Computed values

Q: What does MACE-MPA-0 (machine-learned potential) give for CoLa2CaSrTe2O12 in R3?
A: The cell volume (hexagonal axes) is 754.2 Å³, the number of formula units Z is 3 and the volume per atom is 13.23 Å³.

Q: What does MACE-MPA-0 (machine-learned potential) give for AlAu in P63/mcm?
A: The volume of the conventional unit cell is 230.2 Å³ and the number of atoms in the cell is 12.

Task: estimate the r²SCAN result for LaNb3O6 in P-62m.
Answer: unit cell volume 136.2 Å³ and number of atoms in the cell 10

Q: What does revPBE give for alpha-potassium hydrogen fluoride?
A: The unit cell volume (Z = 4) is 250.4 Å³.

Q: What does PET-OMAD-S (machine-learned potential) give for NbSrNO2 in P4mm?
A: The volume of the conventional unit cell (5 atoms) is 67.99 Å³.

Task: estimate the PET-OMat-S (machine-learned potential) result for Rh2FeS4 in P-1.
Answer: unit cell volume 113.4 Å³ and number of formula units Z 1

Q: What does LDA give for Cs2GeF4Br2 in I4/mmm?
A: The unit cell volume is 461.2 Å³ and the number of atoms in the cell is 18.

Q: What does r²SCAN give for Al4CoRh2Ru in C2/m?
A: The cell volume V (16 atoms) is 203.9 Å³.

Task: estimate the r2SCAN+rVV10 result for TlCsAsH in P3m1.
Answer: volume of the conventional unit cell (4 atoms) 123.9 Å³ and volume per atom 30.97 Å³

Task: estimate the r²SCAN result for Sn2AgRh5 in Cmmm.
Answer: unit cell volume 248.6 Å³ and number of formula units Z 2

Q: What does r2SCAN+U give for Mn2CaF6 in Pmn21?
A: The cell volume is 256.7 Å³ and the number of formula units Z is 2.

Task: estimate the MACE-MPA-0 (machine-learned potential) result for LiNaSe in R-3m.
Answer: volume of the conventional unit cell (hexagonal axes, Z = 6) 381.2 Å³

Q: What does rev-vdW-DF2 give for germanium monotelluride in Ibam?
A: The unit cell volume is 572.9 Å³ and the number of formula units Z is 8.

Q: What does HISS give for Heusler InCo2Fe (remark: doubtful)?
A: The unit-cell volume is 231.8 Å³ and the number of atoms in the cell is 16.

Task: estimate the PET-OMat-S (machine-learned potential) result for PbSi3C4 in P3m1.
Answer: unit cell volume (Z = 1) 98.65 Å³ and volume per atom 12.33 Å³

Q: What does r2SCAN+rVV10 give for AgAsS2 in P-1?
A: The unit cell volume is 1045 Å³ and the number of atoms in the cell is 48.

Task: estimate the r²SCAN result for AuCuPd2Ba4P4 in Imm2.
Answer: cell volume V 587.8 Å³ and number of atoms in the cell 24

Q: What does PBEsol give for Ni2CaGe2 in I4/mmm?
A: The unit cell volume (Z = 2) is 160.7 Å³.

Task: estimate the rev-vdW-DF2 result for TaMoSe4 in P-6m2.
Answer: cell volume (6 atoms) 127.7 Å³ and volume per atom 21.29 Å³

Task: estimate the r²SCAN result for thorium(IV) nitride in I-43d.
Answer: volume of the unit cell (Z = 4) 445.8 Å³ and volume per atom 15.92 Å³

Task: estimate the PBEsol result for MoCrO6 in P4/mbm.
Answer: unit cell volume 192.6 Å³ and number of formula units Z 2

Task: estimate the LDA result for Ag2In4BiSbS4 in C222.
Answer: cell volume (Z = 2) 649.0 Å³ and volume per atom 27.04 Å³

Task: estimate the r²SCAN result for GaAlAg4Pd4 in Cmmm.
Answer: cell volume V 311.0 Å³ and number of formula units Z 2

Q: What does r²SCAN give for IrTa in Pmma?
A: The unit cell volume (12 atoms) is 191.1 Å³ and the volume per atom is 15.92 Å³.

Q: What does r²SCAN give for AlSr3LiAs2Se2 in P2/m?
A: The conventional cell volume (Z = 2) is 474.7 Å³.

Task: estimate the r2SCANh result for Al8In7Cu16BSe16S16 in P1.
Answer: unit cell volume 1331 Å³, number of formula units Z 1 and volume per atom 20.80 Å³

Task: estimate the PBEsol result for Ga2Al2InPAs4 in Cm.
Answer: unit-cell volume 464.2 Å³, number of formula units Z 2 and volume per atom 23.21 Å³

Task: estimate the PBEsol result for Sc3Ni2Si3 in Cmcm.
Answer: volume of the conventional unit cell (Z = 4) 489.6 Å³

Task: estimate the rVV10 result for AgCaTeCl in R-3m.
Answer: unit cell volume (hexagonal axes, Z = 6) 649.1 Å³ and volume per atom 27.04 Å³

Q: What does r²SCAN give for stannite SnFeCu2Te4?
A: The volume of the conventional unit cell (16 atoms) is 455.4 Å³.

Q: What does r2SCAN0 give for Ca7Mg16PtF48 in Cm?
A: The unit cell volume is 1862 Å³ and the number of atoms in the cell is 144.

Task: estimate the r²SCAN result for CoSmAsO in P4/nmm.
Answer: unit-cell volume (Z = 2) 128.1 Å³ and volume per atom 16.01 Å³